DFT results

r2SCAN with spin–orbit coupling predicts that Ba2AuScO6 [Fm-3m] has a magnitude of the valence-band spin splitting of 0.00 meV, a valence-band linear Rashba/Dresselhaus spin-splitting coefficient of 0.00 eV Å, a conduction-band spin splitting Δc of 0.00 meV and a SOC-induced spin-splitting parameter α (conduction band) of 0.00 eV Å. r2SCAN with spin–orbit coupling predicts that KSbTe₂S₆ [R3, No. 146] has a magnitude of the valence-band spin splitting of 20 meV, a valence-band linear Rashba/Dresselhaus spin-splitting coefficient of 0.34 eV Å, a conduction-band spin splitting Δc of 240 meV and a SOC-induced spin-splitting parameter α (conduction band) of 1.2 eV Å. r2SCAN with spin–orbit coupling gives Ga₂HgCl₈ [C2/m, No. 12] a magnitude of the valence-band spin splitting of 0.00 meV, a valence-band linear Rashba/Dresselhaus spin-splitting coefficient of 0.00 eV Å, a conduction-band spin splitting Δc of 0.00 meV and a SOC-induced spin-splitting parameter α (conduction band) of 0.00 eV Å. r2SCAN with spin–orbit coupling gives GaNaSiF₆ [P312, No. 149] a magnitude of the valence-band spin splitting of 3 meV and a conduction-band spin splitting Δc of 0.00 meV. r2SCAN with spin–orbit coupling predicts that SrZnSnP₂O₈ [P-1, No. 2] has a magnitude of the valence-band spin splitting of 0.00 meV, a valence-band linear Rashba/Dresselhaus spin-splitting coefficient of 0.00 eV Å, a conduction-band spin splitting Δc of 0.00 meV and a SOC-induced spin-splitting parameter α (conduction band) of 0.00 eV Å. r2SCAN with spin–orbit coupling predicts that BS₂ [P2₁/c, No. 14] has a magnitude of the valence-band spin splitting of 0.00 meV, a valence-band linear Rashba/Dresselhaus spin-splitting coefficient of 0.00 eV Å, a conduction-band spin splitting Δc of 0.00 meV and a SOC-induced spin-splitting parameter α (conduction band) of 0.00 eV Å. r2SCAN with spin–orbit coupling gives TlNa₄Cl₅ [Immm, No. 71] a magnitude of the valence-band spin splitting of 0.00 meV, a valence-band linear Rashba/Dresselhaus spin-splitting coefficient of 0.00 eV Å, a conduction-band spin splitting Δc of 0.00 meV and a SOC-induced spin-splitting parameter α (conduction band) of 0.00 eV Å. r2SCAN with spin–orbit coupling gives NaMg3AlMo5O20 [P-1] a magnitude of the valence-band spin splitting of 0.00 meV, a valence-band linear Rashba/Dresselhaus spin-splitting coefficient of 0.00 eV Å, a conduction-band spin splitting Δc of 0.00 meV and a SOC-induced spin-splitting parameter α (conduction band) of 0.00 eV Å. r2SCAN with spin–orbit coupling predicts that PdSe₂O₅ [C2/c, No. 15] has a magnitude of the valence-band spin splitting of 0.00 meV, a valence-band linear Rashba/Dresselhaus spin-splitting coefficient of 0.00 eV Å, a conduction-band spin splitting Δc of 0.00 meV and a SOC-induced spin-splitting parameter α (conduction band) of 0.00 eV Å. r2SCAN with spin–orbit coupling predicts that TaInBaO₅ [C2/c, No. 15] has a magnitude of the valence-band spin splitting of 0.00 meV, a valence-band linear Rashba/Dresselhaus spin-splitting coefficient of 0.00 eV Å, a conduction-band spin splitting Δc of 0.00 meV and a SOC-induced spin-splitting parameter α (conduction band) of 0.00 eV Å. r2SCAN with spin–orbit coupling gives C₁₁H₁₆N₆O₆ [P-1, No. 2] a magnitude of the valence-band spin splitting of 0.00 meV, a valence-band linear Rashba/Dresselhaus spin-splitting coefficient of 0.00 eV Å, a conduction-band spin splitting Δc of 0.00 meV and a SOC-induced spin-splitting parameter α (conduction band) of 0.00 eV Å. r2SCAN with spin–orbit coupling predicts that ZrO2 [P4/nbm] has a magnitude of the valence-band spin splitting of 0.00 meV, a valence-band linear Rashba/Dresselhaus spin-splitting coefficient of 0.00 eV Å, a conduction-band spin splitting Δc of 0.00 meV and a SOC-induced spin-splitting parameter α (conduction band) of 0.00 eV Å.